Calculated properties

Compound  Space group  Theory  Unscreened plasma frequency ω$_{p}$ from the r²SCAN functional [eV]  Electrical resistivity of a square nanowire 8 nm wide at 300 K (r2SCAN) [μΩ-cm]  ρ$_{ph}$(77 K) from Ziman's formula with r2SCAN [μΩ-cm]  Electron transport lifetime τ$_{tr}$ at 300 K (Drude model, r2SCAN) [fs]  Temperature coefficient of resistivity (TCR) due to electron-phonon scattering at 300 K, calculated with r2SCAN [% per K]  Electrical resistivity anisotropy ratio (max/min)
Zr$_{4}$BN  Imma, #74  DFT-r2SCAN  2.64  56.2  3.85  21.7  0.404  1.32